First-principles data

According to r2SCAN meta-GGA, tetragonal ordered W0.75Mo0.25 [P4/mmm] has a scattering efficiency of the strongest Raman line of 0 ×10⁻⁹ per cm per sr and a differential Raman cross section per unit volume summed over all lines of 0 ×10⁻⁹ per cm per sr.
At the r²SCAN+rVV10 level, trigonal Mo2WTe4Se2 [P3m1] shows an occupation n_5p per Te atom of 4.1, a normalized first moment of the occupied Te 5p projected density of states about the VBM of -3.08 eV, an occupation n_4p per Se atom of 4.3 and a normalized first moment of the occupied Se 4p projected density of states about the VBM of -3.86 eV.
At the r2SCAN meta-GGA level, monoclinic Rb3NpO4(OH)2·3H2O [C2/c] shows an average frequency weighted by the Rb partial VDOS of 75 cm⁻¹, an average frequency weighted by the Np partial VDOS of 157 cm⁻¹, an average frequency weighted by the O partial VDOS of 359 cm⁻¹ and an average frequency weighted by the H partial VDOS of 1669 cm⁻¹.
At the r²SCAN + spin-orbit coupling level, conduction electrons in triclinic C4H12F2Ga2N2O8P2 [P-1] shows a Seebeck coefficient at 900 K and a carrier concentration of 1e+18 cm⁻³ of -598 uV/K, a Seebeck coefficient at 900 K and a carrier concentration of 1e+19 cm⁻³ of -400 uV/K, a Seebeck coefficient at 900 K and a carrier concentration of 1e+20 cm⁻³ of -210 uV/K and a Seebeck coefficient at 900 K and a carrier concentration of 1e+21 cm⁻³ of -60 uV/K.
At the r2SCAN meta-GGA level, tetragonal ordered Mg0.5Zn2.5Ir [P4/mmm] shows a modulus of rigidity of 57 GPa.
At the r²SCAN+rVV10 level, monoclinic SmNdCl3 [C2/m] shows a V/N of 27.8 Å3/atom.
According to r²SCAN shifted to the HSE06 gap, orthorhombic SnBi3O7 [C222_1] has a n_a(589 nm) of 1.72, a refractive index along the b axis at 589 nm of 2.39 and a c-axis refractive index at 589 nm of 2.40.
At the r2SCAN meta-GGA level, monoclinic ZrAsO4F [C2/m] (temp. 600 K) shows a phonon frequency below which 50% of the heat is carried of 71 cm⁻¹ and a phonon frequency below which 90% of the heat is carried of 371 cm⁻¹.
According to r²SCAN+rVV10, monoclinic BaP3 [P2_1/c] has a modulus of rigidity of 27 GPa and a Young's modulus of elasticity of 67 GPa.
According to DFT (PBEsol), CsRbK2S2 [P4mm] has a lowest q = 0 optical phonon frequency ν_opt (minus sign if imaginary) of 39.67 cm⁻¹, an average ε_∞ of 3.640, a n_∞ (orientational average) of 1.908 and a linear birefringence (e-ray index minus o-ray index) of 0.052.
According to r²SCAN+rVV10 with HSE06 band edges, an O_As center in cubic ordered AlSb0.25As0.75 [P-43m] has a zero-phonon line (ZPL) for electron capture at q = 0 of 0.80 eV, a structural relaxation energy after a defect of charge 0 captures an electron of 0.74 eV, a mean energy of the phonons coupled to electron capture by a center of charge 0 of 26 meV, a HR factor S, lower limit (e⁻ capture, charge state 0) of 28.5 and a classical ΔE_b for nonradiative electron capture at charge 0 of 0.00 eV.
According to HSE06 hybrid DFT, tetragonal CuIrBa2O6 [I4/m] (+2% (100) biaxial strain) (remark: doubtful) has a largest on-site spin moment of 1.551 μ_B.
According to r²SCAN+rVV10 with HSE06 band edges, SnO2 (101) grown on hexagonal CuAlO2 (11-20) has a barrier height for holes going from the film to the substrate of -1.85 eV and a barrier height for electrons going from the substrate to the film of -2.50 eV.
At the r2SCAN meta-GGA level, hexagonal Al3MgLa2 [P6_3/mmc] shows a Bader volume averaged over La sites of 24.9 Å^3, a Bader volume averaged over Mg sites of 8.0 Å^3 and a Bader volume averaged over Al sites of 27.9 Å^3.
According to HSE06 hybrid DFT, orthorhombic Bi2Cs8Te [Immm] has a calculated E_g (direct) of 1.10 eV, a calculated energy gap including spin-orbit interaction of 0.52 eV and a calculated E_g^dir (with SOC) of 0.76 eV.
At the r²SCAN + spin-orbit coupling level, cubic Cr4Mn3AcO12 [Im-3] shows an orbital moment μ_L of Mn for spins parallel to the a axis of -0.010 μ_B and an orbital moment μ_L of Cr for spins parallel to the a axis of -0.023 μ_B.
At the r²SCAN+rVV10 level, cotunnite-type plumbous bromide [Pnma] shows an effective mass of electrons of 0.79 m0.
At the r2SCAN meta-GGA level, orthorhombic Bi2OS2(010) surface [Cmc2_1] (S termination above Bi, from the bulk band edges) shows a valence band maximum below the vacuum level of 4.92 eV.
According to DFT (PBEsol), half-Heusler PdZrGe (remark: doubtful) has an average ε_∞ of 19.13 and a n_∞ (orientational average) of 4.374.
At the r²SCAN+rVV10 level, monoclinic ThTl2Te3(10-1) surface [C2/m] shows a surface energy γ of 0.40 J/m^2.
According to r2SCAN meta-GGA, BONH2 [P21/c] has a magnetization M of 0.00 μ_B/atom.
According to SevenNet-0 (machine-learned potential), cubic Ni5V [F-43m] has a lowest q = 0 optical phonon frequency ν_opt (minus sign if imaginary) of -90.32 cm⁻¹.
According to r2SCAN meta-GGA, rhombohedral Pb2ZnPtO6 [R3] has a formation energy per atom of -1.05 eV/atom.
At the MACE-MPA-0 (machine-learned potential) level, MgAs4O8 [P-1] shows a lowest q = 0 optical phonon frequency ν_opt (minus sign if imaginary) of -93.79 cm⁻¹.
According to r²SCAN+rVV10, monoclinic IrAlBr6 [C2] (temp. 300 K) has a heat-carrier mean free path (median) of 46 nm, a median group speed of heat-conducting phonon modes of 1.8 km/s and a median lifetime of heat-carrying phonons of 23 ps.
According to HSE06 hybrid DFT, a Mo_Al center in amorphous O-Al (40 at.% Al, balance O) (averaged over sites) (remark: this method missed its lab check; a learned potential made the glass) has a +1 → 0 charge transition level above the valence band top, atoms fixed in the relaxed structure of charge state +1 of 4.89 eV, a vertical charge transition level below the CBM, charge +1 to 0 of 0.57 eV, a 0 → +1 charge transition level above the valence band top, atoms fixed in the relaxed structure of charge state 0 of 1.80 eV, a vertical charge transition level below the CBM, charge 0 to +1 of 3.67 eV, a -1 → 0 charge transition level above the valence band top, atoms fixed in the relaxed structure of charge state -1 of 2.99 eV and a vertical charge transition level below the CBM, charge -1 to 0 of 2.47 eV.
According to r²SCAN+U and HSE06, tetragonal manganese(II) hexafluoroarsenate [I-42d] has a maximum longitudinal piezoelectric coefficient e_33* of 0.00 C m⁻², a magnitude of d_h of 0.0 pC/N, a maximum k_t² of 0.0 %, a k²_max (thickness-shear mode) of 0.1 %, a max. e31,f (clamped film) of 0.03 C m⁻² and a maximum energy harvesting figure of merit of 0 GPa.
At the r2SCAN meta-GGA level, RaSnF6 [R-3] shows a magnetization M of 0.00 μ_B/atom.
According to r2SCAN meta-GGA, a N_S center (site 1 of 2) in monoclinic Pt2SSe2Te [Cm] (1/6 substitution) has a DOS near E_F (about ±0.4 eV) of 0.198 states/eV per atom.
At the r2SCAN meta-GGA level, orthorhombic Zr4N [Cmce] shows a vibrational free energy at 50 K of 42 meV per atom, a vibrational free energy at 100 K of 39 meV per atom, a vibrational free energy at 200 K of 24 meV per atom, a vibrational free energy at 298 K of -1 meV per atom, a vibrational free energy at 600 K of -117 meV per atom and a vibrational free energy at 1000 K of -331 meV per atom.
According to r²SCAN+rVV10, rhombohedral strontium nitride iodide [R-3m] has a Sr root mean square displacement (1D RMSD) at 0 K of 0.042 Å, a N root mean square displacement (1D RMSD) at 0 K of 0.067 Å and an I root mean square displacement (1D RMSD) at 0 K of 0.041 Å.
According to r2SCAN meta-GGA, cubic ZnNi2Ta [Fm-3m] has a V/N of 12.8 Å3/atom.